{"compound": "Sc2Fe3Ru", "space_group": "P63/mmc", "method": "r2SCAN", "magnetic moment per atom [Bohr magnetons per atom]": 1.04}
{"compound": "ZnInAsTe", "space_group": "R3m, #160", "method": "HSE06 with spin–orbit coupling", "thermopower of the undoped material at 600 K assuming DOS-proportional scattering [μV K⁻¹]": -671, "thermopower of the undoped material at 900 K assuming DOS-proportional scattering [μV K⁻¹]": -442}
{"compound": "Tl3GaO4Cl4", "space_group": "Fmm2", "method": "r2SCAN+D3(BJ)", "formation energy per atom [eV/atom]": -1.07}
{"compound": "ZnAlPS", "space_group": "R3m, #160", "method": "r2SCAN", "cell volume per atom [Å^3/atom]": 20.0}
{"compound": "ZrTiCu", "space_group": "P4/nmm", "method": "r2SCAN", "shear modulus G [GPa]": 50.1, "Young's modulus of elasticity [GPa]": 132, "Poisson ratio": 0.32, "ρ [g/cc]": 6.54, "K [GPa]": 122, "universal anisotropic index": 0.40}
{"compound": "LiMn₃O₆", "space_group": "I4₁/amd, #141", "method": "r2SCAN", "B_0 [GPa]": 125}
{"compound": "Li₃SbSe₂Te₂", "space_group": "Cmm2, #35", "method": "HSE06", "calculated band gap [eV]": 1.97}
{"compound": "CsMnBr₂Cl", "space_group": "P4/mmm, #123", "method": "r2SCAN with spin–orbit coupling", "magnetocrystalline anisotropy K [MJ/m³]": 0.21, "MAE [meV per magnetic atom]": 0.20}
{"compound": "NdIr₂Ge₂", "space_group": "P4/nmm, #129", "method": "r2SCAN", "number of 5d electrons per neodymium atom in filled states": 2.2, "neodymium 5d band centre (filled states only, Fermi level at zero) [eV]": -2.76, "number of 5d electrons per iridium atom in filled states": 8.1, "iridium 5d band centre (filled states only, Fermi level at zero) [eV]": -3.04, "number of 4s electrons per germanium atom in filled states": 1.4, "germanium 4s band centre (filled states only, Fermi level at zero) [eV]": -9.52}
{"compound": "Mn2GeI6", "space_group": "P-31m", "method": "rVV10", "remark": "not the ground state", "formation energy per atom [eV/atom]": -0.72}
{"compound": "Cu₂HfSe₃", "space_group": "C2/m, #12", "method": "HSE06", "magnetic moment per atom [Bohr magnetons per atom]": 0.00}
{"compound": "Fe4CoIrSi2", "space_group": "P-4m2", "method": "r2SCAN", "B_0 [GPa]": 227}
{"compound": "Ba₂AgZn", "space_group": "P4/mmm, #123", "method": "r2SCAN", "formation energy per atom [eV/atom]": -0.19}
{"compound": "CaRh4P2", "space_group": "P42/mnm", "method": "r2SCAN", "volume-normalized absorption cross section of a small nanosphere in water (400–700 nm) [μm²/μm³]": 16, "volume-normalized absorption cross section of a small nanosphere in water (700–1350 nm) [μm²/μm³]": 4.2}
{"compound": "YCu", "space_group": "Pm-3m, #221", "method": "r2SCAN", "Drude plasma energy [eV]": 5.4, "rms Fermi velocity [×10⁶ m/s]": 0.65, "N_↑(E_F) + N_↓(E_F) [per eV per atom]": 0.53, "λ_e-ph": 0.42, "electron-phonon coupling parameter for transport": 0.49, "phonon energy at 50% of the integrated transport EPC strength λ_tr [meV]": 8.9}
{"compound": "LiGa", "space_group": "Fd-3m", "system": "electrons", "method": "HSE06 with spin–orbit coupling", "thermoelectric power (TEP) at 900 K with doping of 1e+18 per cubic centimetre [μV K⁻¹]": 0, "thermoelectric power (TEP) at 900 K with doping of 1e+19 per cubic centimetre [μV K⁻¹]": -1, "thermoelectric power (TEP) at 900 K with doping of 1e+20 per cubic centimetre [μV K⁻¹]": -11, "thermoelectric power (TEP) at 900 K with doping of 1e+21 per cubic centimetre [μV K⁻¹]": -81}
{"compound": "Ni₃CuAl₂", "space_group": "P3m1, #156", "method": "LDA", "formation energy per atom [eV/atom]": -0.20}
{"compound": "MnP", "space_group": "P6₃/mmc, #194", "method": "r2SCAN", "shear modulus G [GPa]": 58, "Young's modulus of elasticity [GPa]": 137}
{"compound": "WMoPt₂", "space_group": "P4/mmm, #123", "method": "OFR2", "cell volume per atom [Å^3/atom]": 15.1}
{"compound": "C10H4ClMnO4S", "space_group": "P-1", "method": "r2SCAN+rVV10", "energy separation between the two highest valence bands [eV]": 0.20}
{"compound": "SrMgV(PO₄)₂", "space_group": "P-1, #2", "system": "at 600 K", "method": "r2SCAN+U", "phonon frequency below which 50% of the heat is carried [cm^-1]": 63, "phonon frequency below which 90% of the heat is carried [cm^-1]": 279}
{"compound": "LaIr2AlB", "space_group": "Cmcm", "method": "r2SCAN", "abs(C_Q) for Al [MHz]": 7.94, "max. NQR freq. (Al) [MHz]": 2.37, "EFG V_zz (B) [×10²¹ V/m²]": -2.27, "B quadrupolar asymmetry parameter η_Q": 0.06, "abs(C_Q) for B [MHz]": 2.23, "max. NQR freq. (B) [MHz]": 1.12}
{"compound": "BaO(100)/NaCl(100) stack", "method": "r2SCAN+rVV10", "ideal work of separation (W_sep) [J/m²]": 0.571, "shortest nearest-neighbour distance across the interface [angstrom]": 2.78, "interfacial dipole shift [eV]": -1.36}
{"compound": "TiVFe₂", "space_group": "Fm-3m, #225", "method": "r2SCAN", "magnetic moment per atom [Bohr magnetons per atom]": 0.32}